Computed values

Compound; Space group; Case; Theory; Remark; Formation energy with the Fermi level at midgap [eV]
ZnRh2Se4; Fd-3m, No. 227; selenium-on-zinc antisite defect, in the growth that favours it most; r²SCAN with HSE06 band edges; further charges may be stable; 1.59
Ba3MgSb2O9; P63/mmc; Li on Mg's site, in the growth that favours it most; r²SCAN with HSE06 band edges; further charges may be stable; -0.02
Be2Te7Cl6; Pnnm; Cl vacancy, site 8h at 0.14 0.15 0.15, in equilibrium with the phases into which the crystal would decompose; r²SCAN+rVV10 with HSE06 band edges; -; 1.25
Ba5Re3O15Cl; P63cm, No. 185; native chlorine interstitial, in the growth that favours it most; r²SCAN with HSE06 band edges; -; 2.52
MgZn2Te3; Cc; interstitial Zn, in the growth that favours it most; r²SCAN+rVV10 with HSE06 band edges; further charges may be stable; 2.02
rutile GeO2; -; substitutional fluorine impurity at the oxygen site, in the growth that favours it most; r²SCAN with HSE06 band edges; further charges may be stable; -0.33
BaTi4O9; Pmmn, No. 59; hydrogen at an interstitial site, in the growth that favours it most; r²SCAN with HSE06 band edges; -; -0.08
Ca2(Se2O5)(SeO3); P-1, No. 2; substitutional nitrogen impurity at the oxygen site, site 2i at 0.25 0.07 0.96, in the growth that favours it most; r²SCAN with HSE06 band edges; -; 3.66
Sr3GeO5; P4/ncc, No. 130; substitutional lanthanum impurity at the strontium site, site 4c at 0.25 0.25 -0.01, in the growth that favours it most; r²SCAN with HSE06 band edges; -; -0.21
Ba2TiS4; P21/m, No. 11; substitutional tantalum impurity at the titanium site, in the growth that favours it most; r²SCAN+rVV10 with HSE06 band edges; further charges may be stable; 0.19
hexagonal Ga2S3; -; substitutional nitrogen impurity at the sulfur site, site 6a at 0.0 0.35 0.87, in the growth that favours it most; r²SCAN with HSE06 band edges; further charges may be stable; 1.42
anti-Ruddlesden-Popper Ca4Sb2O; I4/mmm, No. 139; antimony-on-oxygen antisite defect, in the growth that favours it most; r²SCAN+rVV10 with HSE06 band edges; further charges may be stable; 4.47
K4SnO4; P-1, No. 2; tin-on-potassium antisite defect, site 2i at 0.22 0.46 0.12, in the growth that favours it most; r²SCAN with HSE06 band edges; further charges may be stable; 0.24
kyanite-type Al2GeO5; -; native germanium interstitial, in the growth that favours it most; r²SCAN with HSE06 band edges; further charges may be stable; 4.31
GaAl2As3; Cc; Ga vacancy, in the growth that favours it most; r²SCAN with HSE06 band edges; -; 2.61
MgTa2O6; Pbcn; Ti on Ta's site, in the growth that favours it most; r²SCAN with HSE06 band edges; -; 0.16
SrGe2P2; P42mc, No. 105; substitutional nitrogen impurity at the phosphorus site, in the growth that favours it most; r²SCAN with HSE06 band edges; -; 1.80
monoclinic Ba2MgSi2O7; -; substitutional nitrogen impurity at the oxygen site, site 4e at 0 0.33 0.25, in the growth that favours it most; r²SCAN with HSE06 band edges; -; 1.34
ordered Mg0.75Hg0.25S; P-43m, No. 215; sulfur-on-mercury antisite defect, in the growth that favours it most; r²SCAN with HSE06 band edges; -; 2.23
Ag2ZnGeSe4; I-4; F on Se's site, in the growth that favours it most; r²SCAN with HSE06 band edges; -; 1.06
MgCd2Se2S; Cmc21, No. 36; substitutional nitrogen impurity at the selenium site, in the growth that favours it most; r²SCAN+rVV10 with HSE06 band edges; further charges may be stable; 2.79
Zn3BeTe4; I-42m, No. 121; substitutional fluorine impurity at the tellurium site, in the growth that favours it most; r²SCAN+rVV10 with HSE06 band edges; -; 2.71
Cu2SnS3; Cc, No. 9; substitutional aluminum impurity at the tin site, in the growth that favours it most; r²SCAN with HSE06 band edges; further charges may be stable; 0.36
Y3ScO6; Cmc21, No. 36; yttrium-on-scandium antisite defect, in the growth that favours it most; r²SCAN with HSE06 band edges; -; 0.38
Sn(IO3)4; P-1; interstitial Li, in equilibrium with the phases into which the crystal would decompose; r²SCAN+rVV10 with HSE06 band edges; further charges may be stable; 0.38
Sc2TeS2; Immm, No. 71; scandium vacancy defect, in the growth that favours it most; r²SCAN+rVV10 with HSE06 band edges; further charges may be stable; 2.20
ordered AgIn0.5Ga0.5Te2; I-4, No. 82; indium-on-gallium antisite defect, in the growth that favours it most; r²SCAN+rVV10 with HSE06 band edges; -; 0.04
SrLaAgSe2S; Cmcm, No. 63; selenium vacancy defect, in the growth that favours it most; r²SCAN+rVV10 with HSE06 band edges; further charges may be stable; 2.93
ordered GeSe0.5S0.5; Pmc21, No. 26; substitutional fluorine impurity at the selenium site, in the growth that favours it most; r²SCAN+rVV10 with HSE06 band edges; -; 1.21
CsErZnSe3; Cmcm, No. 63; substitutional lithium impurity at the zinc site, in the growth that favours it most; r²SCAN+rVV10 with HSE06 band edges; further charges may be stable; -0.52
ErBi2O4Cl; P4/mmm, No. 123; substitutional tin impurity at the bismuth site, in the growth that favours it most; r²SCAN with HSE06 band edges; -; 1.20
BN; F-43m; interstitial Li, in the growth that favours it most; r²SCAN with HSE06 band edges; -; 4.94